DFT results

Within DFT-r2SCAN, Sr3Sc2O5Te (P4/mmm) is found to have a mean atomic volume of 17 Å³ per atom.
Ba2AgF8 (Immm) (for T = 300 K) was studied in DFT-r2SCAN, where its κ_L along a in a single 100 nm grain equals 1.1 W/m·K, its κ_L along b in a single 100 nm grain equals 1.4 W/m·K and its intragranular κ_lat along the c axis (grain size 100 nm) equals 0.89 W/m·K.
(NH4)2C4O4 (P2_1/c) was studied in r²SCAN+rVV10, where its shortest H–N bond length equals 1.03 Å and its shortest C–O bond length equals 1.25 Å.
Within DFT-r2SCAN, Zr3CuO (Cmcm) is found to have an orbital-resolved DOS at E_F for Zr 4d (eV⁻¹ per Zr atom) of 0.97, an orbital-resolved DOS at E_F for Cu 3d (eV⁻¹ per Cu atom) of 0.20 and an orbital-resolved DOS at E_F for O 2p (eV⁻¹ per O atom) of 0.041.
Within r²SCAN+rVV10, the (101) surface of Bi2SeS2 (Immm) (ending in Bi over S) is found to have a γ_surf of 0.4 J m⁻².
CdHClF2 (P21/m) was studied in r²SCAN+rVV10, where its energy above the ground-state hull equals 43 meV per atom, its energy of cohesion equals 3.18 eV atom⁻¹ and its mass per unit volume equals 5.04 g cm⁻³.
NiSr/amorphous Al2O3 was studied in r²SCAN with HSE06 band edges (remark: a learned potential made the glass; doubtful), where its p-type SBH equals 5.028 eV.
Y2PtTe (R-3m) was studied in r²SCAN+rVV10, where its average Bader volume of Y equals 16.0 Å^3, its average Bader volume of Pt equals 34.8 Å^3 and its average Bader volume of Te equals 40.2 Å^3.
RbBiCoCl6 (C2) was studied in r²SCAN+U+rVV10, where its Co-site μ_spin magnitude (incl. SOC) equals 2.69 μ_B and its spin contribution to the total magnetic moment with SOC equals 3.00 μB per formula unit.
Within DFT-HSE06, an oxygen-on-arsenic substitution in ZnSiAsP (I2_12_12_1) is found to have a charge-state transition level (-1/+1) referenced to the VBM of 1.14 eV and a charge-state transition level (-1/+1) under the CBM of 0.67 eV.
Within r²SCAN+rVV10, LiSr2AgO4 (P4/mmm) (uniaxially strained by +1.5% along [001]) is found to have a strain energy per atom of 1.549 meV per atom and a uniaxial normal stress (compression negative) of 2.407 GPa.
Within DFT-r2SCAN, Na4MoO2N2 (P-1) is found to have an ε_∞ of 3.16, an ionic dielectric constant of 3.66, a refractive index of 1.78, a double refraction of 0.155, a reflectance in the transparent region below the gap of 0.078 and an electronic polarizability α_e of 13.4 Å³ per formula unit.
Within DFT-r2SCAN, Ho2O2S (P-3m1) (for T = 600 K) is found to have an a-axis lattice thermal conductivity of 8.3 W/m·K, a phonon thermal conductivity along b of 8.3 W/m·K and a κ_L,c of 5.5 W/m·K.
Within DFT-HSE06, the O 1s core level of BaCu3O4 (Cmmm) is found to have a core-level binding energy referenced to the VBM of 527.55 eV.
A silicon-on-antimony substitution in Al5NAs3Sb (P1) (sublattice concentration 1/4) was studied in MACE-MPA-0 (machine-learned potential), where its substitution energy equals 0.6 eV.
Within DFT-r2SCAN, Pd4Ag3Ga (I4/mmm) is found to have an interband part of Im ε(ω) at a photon energy of 0.5 eV of 80, an interband part of Im ε(ω) at a photon energy of 0.75 eV of 33, an interband part of Im ε(ω) at a photon energy of 1 eV of 25, an interband part of Im ε(ω) at a photon energy of 1.25 eV of 25, an interband part of Im ε(ω) at a photon energy of 1.5 eV of 22 and an interband part of Im ε(ω) at a photon energy of 2 eV of 16.